DFT results

At the r2SCAN level, ZrFeRu2C (zirconium iron ruthenium carbide) (No. 123) shows a colour CIELAB (L*) of 78, a colour CIELAB (a*) of 0.00, a colour CIELAB (b*) of 0.00 and a colour CIELAB (C*) of 0.00.

According to r2SCAN, the (310) surface of Ba2Sc2O5 (barium scandium oxide) (No. 46) has a surface energy of 1.11 J/m².

According to r2SCAN, Na2PtRh2Se6 (sodium platinum rhodium selenide) (No. 12) has an electrons per atom (filled shells, Pt 5d) of 8.4, a band centre from the valence band top (filled shells, Pt 5d) of -3.69 eV, an electrons per atom (filled shells, Rh 4d) of 7.9, a band centre from the valence band top (filled shells, Rh 4d) of -2.13 eV, an electrons per atom (filled shells, Se 4p) of 4.5 and a band centre from the valence band top (filled shells, Se 4p) of -2.94 eV.

According to r2SCAN, La3Ni2Zn (P21/c) has a mean Bader basin volume (La) of 24.8 Å³, a mean Bader basin volume (Ni) of 22.7 Å³ and a mean Bader basin volume (Zn) of 18.5 Å³.

According to HSE06, interstitial Se in Janus SnSeS (No. 156) (remark: further charges may be stable) has a transition level above valence band (+4/+3) of 0.19 eV, a transition level below conduction band (+4/+3) of 1.44 eV, a transition level above valence band (+3/+2) of 0.57 eV, a transition level below conduction band (+3/+2) of 1.05 eV, a transition level above valence band (+2/0) of 0.71 eV and a transition level below conduction band (+2/0) of 0.92 eV.

At the r2SCAN level, the Pd-Au-Sn compound PdAu8Sn2 (No. 71) shows an electrons per atom (filled shells, Pd 4d) of 9.5, a band centre from the Fermi level (filled shells, Pd 4d) of -2.20 eV, an electrons per atom (filled shells, Au 5d) of 9.7, a band centre from the Fermi level (filled shells, Au 5d) of -4.52 eV, an electrons per atom (filled shells, Sn 5s) of 1.7 and a band centre from the Fermi level (filled shells, Sn 5s) of -7.18 eV.

At the PBEsol level, ScInSi2O7 (Imma) shows a volume of 9.4 Å³ per atom.

At the r²SCAN+rVV10 level, Rb2CaI2Br2 (No. 139) shows an electron density of states mass of 0.37 m_e, an effective density of conduction states at 300 K of 5.6e+18 per cm³, a distance to the next conduction band of 0.04 eV, a hole mass of 2.5 m_e, a hole density of states mass of 5.7 m_e and an effective density of valence states at 300 K of 3.4e+20 per cm³.